DFT results

compound, method, remark, vibrational entropy S_vib at 300 K [k_B per atom], zero-point energy (ZPE) [meV atom⁻¹]
amorphous Zn79Sn21 oxide, r2SCAN+rVV10, a learned potential made the glass, 2.73, 60.2
amorphous HfTiLaOx (Hf:Ti:La = 57:23:20), r2SCAN+rVV10, a learned potential made the glass, 2.48, 66.2
"amorphous B–C–N (26 at.% B, 65 at.% C and 9 at.% N, density 2.812 g/cm³)", r2SCAN+rVV10, a learned potential made the glass, 0.635, 154
amorphous Zr39Cu33Ti28, r2SCAN meta-GGA, a learned potential made the glass; some cells are partly ordered, 4.32, 28.5
"amorphous Ge–Sb–Te–Se (25 at.% Ge, 14 at.% Sb, 6 at.% Te and 55 at.% Se)", r2SCAN+rVV10, a learned potential made the glass, 5.06, 25.3
amorphous ZrHfAlOx (Zr:Hf:Al = 36:35:29), r2SCAN+rVV10, a learned potential made the glass, 2.14, 73.7
amorphous Si55Zr25Ti20 oxide, r2SCAN+rVV10, a learned potential made the glass, 1.92, 89.7
amorphous InSiOx (In:Si = 73:27), r2SCAN+rVV10, a learned potential made the glass, 2.41, 73.2
amorphous C46Si22H18N14 at 2.382 g/cm³, r2SCAN+rVV10, a learned potential made the glass, 0.950, 158
"amorphous Si-B-O-N (cation ratio Si:B = 78:22, N/(N+O) = 0.45)", r2SCAN+rVV10, a learned potential made the glass; the cells have voids, 1.37, 114
amorphous Al61Si25Ti14 oxide, r2SCAN+rVV10, a learned potential made the glass, 1.65, 92.7
amorphous silicon titanium oxide (Si₀.₈₄Ti₀.₁₆O₂), r2SCAN+rVV10, a learned potential made the glass, 1.79, 100
amorphous silicon boron oxide (B/(Si+B) = 0.08), r2SCAN+rVV10, a learned potential made the glass; the cells have voids, 1.66, 107
amorphous SnSiWOx (Sn:Si:W = 67:25:8), r2SCAN+rVV10, a learned potential made the glass, 2.24, 78.1
amorphous Ti51Nb35Ta14 oxide, r2SCAN+rVV10, a learned potential made the glass, 2.21, 73.3
amorphous Al61Si23Y16 oxide, r2SCAN+rVV10, a learned potential made the glass, 1.77, 90.0